DFT results

| Compound | Space group | Functional | Remark | Result |
|---|---|---|---|---|
| alpha-manganese molybdate | - | HSEsol | in its own antiferromagnetic order | total spin moment per formula unit 0.00 μB |
| rhenium beryllium boride (Re₂BeB₂) | P4/mbm, no. 127 | r2SCAN | - | net moment 0.00 μB/formula unit |
| intermetallic Co₂AgCu | Cm, no. 8 | r2SCAN | another spin order may be lower | net moment 3.59 μB/formula unit |
| gallium aluminum antimonide (GaAl₄Sb₅) | I4̄, no. 82 | r2SCAN | - | magnetic moment per formula unit 0.00 μB |
| W₂TeI₂ | Cmcm, no. 63 | optB86b-vdW | - | magnetic moment per formula unit 0.00 μB |
| SrZr₅SbN₃ | I4̄m2, no. 119 | r2SCAN | - | total spin moment 0.00 μB per formula unit |
| paraelectric tin thiohypodiphosphate | - | r2SCAN | - | total spin moment 0.00 μB per formula unit |
| cubic double perovskite strontium nickel tungstate | - | MS2 | other calculations of this phase find no net moment | net magnetic moment 2.00 μB per formula unit |
| barium yttrium indium telluride (Ba₂YInTe₅) | Cmc2₁, no. 36 | r2SCAN | - | net moment per formula unit 0.00 μB |
| Cs₂ZrI₂Cl₄ | I4/mmm, no. 139 | r²SCAN+rVV10 | - | magnetic moment 0.00 μB per formula unit |
| UCuP2 | I4/mmm | PBEsol+SOC | doubtful | magnetic moment 1.14 μB/formula unit |
| Ba₃NiO₄F | I4/mcm, no. 140 | r2SCAN | - | magnetic moment 0.00 μB/formula unit |
| Pd20Sn13 | C2 | r2SCAN | - | magnetic moment per formula unit 0.00 μB |
| francium vanadium telluride (FrVTe₂) | C2/c, no. 15 | HISS | - | magnetic moment per formula unit 2.0 μB |
| strontium nickel fluoride (Sr₂NiF₆) | Cmce, no. 64 | HSE06 | another spin order may be lower | magnetic moment 2.00 μB/formula unit |
| Zr6Co23 | Fm-3m | r2SCAN | - | net moment 33.25 μB/formula unit |
| Ba3Cr2MoO9 | P63/mmc | r2SCAN | - | magnetic moment per formula unit 0.00 μB |
| strontium manganese sulfide (SrMn₃S₄) | P3₁21, no. 152 | r2SCAN | the magnetic order is undecided | total spin moment 1.67 μB per formula unit |
| intermetallic PtNi₂ | Immm, no. 71 | PBE | - | total magnetic moment 1.77 μB/formula unit |
| strontium manganese iridium phosphide (SrMnIrP₂) | I4̄m2, no. 119 | r2SCAN | - | net moment 0.00 μB/formula unit |
| WP₂O₇ | P2₁/c, no. 14 | r2SCAN | - | total magnetic moment per formula unit 2.0 μB |
| Si3O5(OH)2 | C2 | r²SCAN+rVV10 | - | magnetic moment 0.00 μB/formula unit |
| B1 neptunium monoselenide | - | r2SCAN | another spin order may be lower | total magnetic moment 4.43 μB per formula unit |
| KGaGeS₄ | Ama2, no. 40 | r2SCAN | - | magnetic moment per formula unit 0.00 μB |
| hafnium titanium germanide (Hf₂Ti₃Ge₄) | Pnma, no. 62 | r²SCAN+rVV10 | - | total spin moment per formula unit 0.00 μB |
| potassium gold molybdenum sulfide (KAuMoS₄) | I4̄, no. 82 | r2SCAN | - | total spin moment 0.00 μB per formula unit |
| Sr2Au2CoO2Se2 | I4/mmm | HSE06 | another spin order may be lower | total spin moment per formula unit 2.91 μB |
| Ag₂MnTeO₆ | R3, no. 146 | r²SCAN+U | - | magnetic moment per formula unit 3.0 μB |
| calcium iron tantalum nitride (Ca₂Fe₂TaN₅) | P2₁, no. 4 | r2SCAN | - | total magnetization per formula unit 0.00 μ_B |
| potassium aluminum fluoride (KAl₂F₇) | P4/mmm, no. 123 | r2SCAN | - | magnetic moment 0.00 μB/formula unit |
| B2 CoHf | - | PBEsol | not the ground state | magnetic moment 0.26 μB per formula unit |
| barium titanium nitride (Ba₅Ti₂N₆) | P1̄, no. 2 | r2SCAN | - | net magnetic moment 0.00 μB/formula unit |